Computed values

| Formula | Symmetry | Case | Theory | Remark | Result |
|---|---|---|---|---|---|
| C8H4Cr2Se8P2 | Cmce | - | HSE06 | - | computed lowest direct band-gap energy E_dir 1.488 eV; directionally averaged hole effective mass (harmonic mean) 0.774 m_e |
| AlGaIn5P7 | R3m | (0001)-plane biaxial strain: +2.4% | HSE06 | - | computed lowest direct band-gap energy E_dir 1.218 eV |
| AlIn4P4As | I-4m2 | at 1 GPa | HSE06 | - | computed lowest direct band-gap energy E_dir 1.591 eV |
| ordered GeS0.8Te0.2 | R-3m | - | r2SCAN+rVV10 | doubtful: the gap is so narrow that the bands may be crossed or inverted | computed lowest direct band-gap energy E_dir 0.035 eV |